Simulation summary

Task: estimate the r2SCAN+rVV10 result for KTlAgCl3 in P21/m.
Answer: me* 0.88 m0